DFT results

PET-MAD-S 1.6 (machine-learned potential) predicts that NaAgCl2 (space group P4/mmm) has a conventional cell volume (4 atoms) of 87.25 Å³. PBEsol predicts that the lead cadmium tin sulfide PbCdSn2S4 (space group C2/m) has a conventional cell volume of 373.7 Å³, a number of atoms in the cell of 16 and a volume per atom of 23.36 Å³. RPBE gives the calcium zinc phosphide CaZn2P2 (space group P-3m1) a conventional cell volume (5 atoms) of 100.2 Å³ and a volume per atom of 20.04 Å³. MACE-MPA-0 (machine-learned potential) predicts that PtSSe (space group P21/c) (remark: doubtful: it relaxed to a cell whose proportions differ from the given one's by over 8%) has a conventional cell volume of 304.3 Å³, a number of atoms in the cell of 12 and a volume per atom of 25.36 Å³. r²SCAN predicts that Al6C3N2 (space group R-3m) has a conventional cell volume (hexagonal axes, 33 atoms) of 368.7 Å³. non-SCC DFTB (tight binding) predicts that α-cristobalite SiO2 (space group P43212) has a conventional cell volume of 162.2 Å³, a number of atoms in the cell of 12 and a volume per atom of 13.52 Å³. PBE gives silver antimony sulfide (space group R3m) a conventional cell volume (hexagonal axes) of 289.0 Å³ and a number of formula units Z of 3. HSE06 gives the francium gallium oxide FrGaO2 (space group I-42d) a conventional cell volume of 296.4 Å³ and a number of atoms in the cell of 16. r2SCAN+rVV10 predicts that HINa2 (space group P4/nmm) has a conventional cell volume (Z = 2) of 183.8 Å³. SCAN+rVV10 predicts that Ge3S5Se (space group R3) has a conventional cell volume (hexagonal axes, Z = 3) of 550.2 Å³. r²SCAN gives intermetallic Pd3Cd4 (space group Immm) a conventional cell volume of 246.0 Å³, a number of atoms in the cell of 14 and a volume per atom of 17.57 Å³. HSE06 gives the calcium tin oxide Ca6Sn2O (space group Fm-3m) a conventional cell volume of 959.2 Å³ and a number of atoms in the cell of 36. PBE gives V4S7Se (space group R3m) a conventional cell volume (hexagonal axes) of 650.4 Å³, a number of formula units Z of 3 and a volume per atom of 18.07 Å³. rSCAN gives B2 VRu (space group Pm-3m) a conventional cell volume (Z = 1) of 26.70 Å³ and a volume per atom of 13.35 Å³. r²SCAN predicts that YCuMg3S5 (space group C2/m) has a conventional cell volume (40 atoms) of 728.0 Å³ and a volume per atom of 18.20 Å³. r2SCAN+rVV10 gives Ru3Bi5 (space group P-1) a conventional cell volume (Z = 10) of 2205 Å³.